formula; space group; case; method; result
V3FePt6; P21/m, monoclinic; -; r²SCAN; "sizes of spin moments (with spin-orbit coupling, Fe) 3.21 μB; net spin moment (with spin-orbit coupling) 0.24 μB per formula unit"
LaCm3O4Cl4; Amm2, orthorhombic; -; r²SCAN; distance to the next valence band of its spin 0.04 eV
monoclinic Sr2CdWO6; -; -; r²SCAN; "work of adhesion to Pd(001) by r2SCAN 1.17 J/m²; energy of the interface with Pd(001) by r2SCAN 1.59 J/m²; wetting ratio with Pd(001) by r2SCAN 0.34"
LiCoB4; Pbam, orthorhombic; (101) surface plane; r²SCAN; surface energy 1.86 J/m2